- IrNaRb<sub>2</sub>F<sub>6</sub> (Fm-3m): PET-OMAD-S (machine-learned potential) cell volume (40 atoms) 618.8 Å³
- In3As2Sb (I-4m2): TPSS unit cell volume 377.4 Å³, number of formula units Z 2
- Li<sub>2</sub>CaBaP<sub>2</sub> (P-3m1): PET-MAD-S 1.6 (machine-learned potential) cell volume 132.4 Å³, number of formula units Z 1
- Pt<sub>2</sub>Li (Fd-3m): DFT (PBE) unit cell volume 410.6 Å³, number of formula units Z 8
- Ta<sub>2</sub>O<sub>5</sub> (C2/m): HSE06+D3(BJ) cell volume V 190.3 Å³, number of formula units Z 2
- Mo<sub>2</sub>CaO<sub>5</sub> (P2<sub>1</sub>/m): PET-MAD-S 1.6 (machine-learned potential) unit cell volume (16 atoms) 207.9 Å³
- Bi<sub>3</sub>Ir (Im-3): PET-OMat-S (machine-learned potential) conventional cell volume (Z = 8) 947.5 Å³
- MoN (P6<sub>3</sub>/mmc): r²SCAN-L unit cell volume (8 atoms) 80.91 Å³